1. α-Gd: B3LYP cell volume V 70.44 Å³, number of atoms in the cell 2
2. Pb3ZrTi2O9 in Cmm2: PBE cell volume V (Z = 2) 426.4 Å³, volume per atom 14.21 Å³
3. K4Pb2Bi3Sb in Cm: r²SCAN cell volume V 869.5 Å³, number of formula units Z 2
4. MgSeO4 in Cmcm, No. 63: HSE06 cell volume V (Z = 4) 295.0 Å³, volume per atom 12.29 Å³